First-principles data

orthorhombic C3 Hf2 Mo2 N1 in No. 47 by GGA-PBEsol => mean atomic volume 11.1 Å³/atom
tetragonal Cu1 Mg2 Zr1 in No. 139 by r²SCAN => mean atomic volume 19.1 Å³/atom
monoclinic Ga1 In1 N4 Sn1 Zn1 in No. 6 by PET-OMAD-S (machine-learned potential) => mean atomic volume 13.4 Å³/atom
monoclinic Nb2 Ni1 S4 Se2 in No. 12 by r2SCAN+rVV10 => mean atomic volume 19.8 Å³/atom